DFT results

compound; space group; theory; result
Mo2MnB2; P4/mbm; r2SCAN meta-GGA; "average partial charge on molybdenum by Bader partitioning 0.69 e; average partial charge on manganese by Bader partitioning 0.46 e; average partial charge on boron by Bader partitioning -0.92 e"
AgPdO2; I4_122; r2SCAN meta-GGA; "average partial charge on silver by Bader partitioning 0.92 e; average partial charge on palladium by Bader partitioning 0.91 e; average partial charge on oxygen by Bader partitioning -0.91 e"
Cs2Cu3MnF12; R-3m; r2SCAN+U; "average partial charge on cesium by Bader partitioning 0.95 e; average partial charge on copper by Bader partitioning 1.46 e; average partial charge on manganese by Bader partitioning 2.26 e; average partial charge on fluorine by Bader partitioning -0.71 e"
C10H5ClO3; P-1; r2SCAN+rVV10; "average partial charge on carbon by Bader partitioning 0.31 e; average partial charge on hydrogen by Bader partitioning 0.13 e; average partial charge on oxygen by Bader partitioning -1.19 e; average partial charge on chlorine by Bader partitioning -0.25 e"
Y3Sn4; Cmcm; r2SCAN meta-GGA; "average partial charge on yttrium by Bader partitioning 1.58 e; average partial charge on tin by Bader partitioning -1.19 e"
La2Pt3ZnP4; P-4m2; r2SCAN meta-GGA; "average partial charge on lanthanum by Bader partitioning 1.65 e; average partial charge on platinum by Bader partitioning -0.69 e; average partial charge on zinc by Bader partitioning 0.41 e; average partial charge on phosphorus by Bader partitioning -0.41 e"
Sc4IrZn; F-43m; r2SCAN meta-GGA; "average partial charge on scandium by Bader partitioning 1.21 e; average partial charge on iridium by Bader partitioning -2.96 e; average partial charge on zinc by Bader partitioning -1.64 e"
Ba2PbTe3; Immm; r2SCAN+rVV10; "average partial charge on barium by Bader partitioning 1.40 e; average partial charge on lead by Bader partitioning 0.83 e; average partial charge on tellurium by Bader partitioning -1.21 e"
lithium rhenate(VII); P-1; r2SCAN meta-GGA; "average partial charge on lithium by Bader partitioning 0.92 e; average partial charge on rhenium by Bader partitioning 2.96 e; average partial charge on oxygen by Bader partitioning -0.97 e"
Fe6GaGe; P4/mmm; r2SCAN meta-GGA; "average partial charge on iron by Bader partitioning 0.09 e; average partial charge on gallium by Bader partitioning -0.11 e; average partial charge on germanium by Bader partitioning -0.44 e"
RbAu2F7; C2/c; r2SCAN meta-GGA; "average partial charge on rubidium by Bader partitioning 0.94 e; average partial charge on gold by Bader partitioning 1.54 e; average partial charge on fluorine by Bader partitioning -0.58 e"
VFeNiRh; Pmmm; r2SCAN meta-GGA; "average partial charge on vanadium by Bader partitioning 1.11 e; average partial charge on iron by Bader partitioning 0.22 e; average partial charge on nickel by Bader partitioning -0.40 e; average partial charge on rhodium by Bader partitioning -0.92 e"
K3Y2USe6; C2/m; r2SCAN+rVV10; "average partial charge on potassium by Bader partitioning 0.80 e; average partial charge on yttrium by Bader partitioning 1.97 e; average partial charge on uranium by Bader partitioning 1.85 e; average partial charge on selenium by Bader partitioning -1.36 e"
C13H12Br2N2Zn; P-1; r2SCAN+rVV10; "average partial charge on nitrogen by Bader partitioning -1.35 e; average partial charge on hydrogen by Bader partitioning 0.08 e; average partial charge on zinc by Bader partitioning 1.11 e; average partial charge on carbon by Bader partitioning 0.15 e; average partial charge on bromine by Bader partitioning -0.62 e"
BaHTe; R3m; r2SCAN+rVV10; "average partial charge on barium by Bader partitioning 1.41 e; average partial charge on hydrogen by Bader partitioning -0.04 e; average partial charge on tellurium by Bader partitioning -1.37 e"
V4WFe; P4/mmm; r2SCAN meta-GGA; "average partial charge on vanadium by Bader partitioning 0.45 e; average partial charge on tungsten by Bader partitioning -0.90 e; average partial charge on iron by Bader partitioning -0.90 e"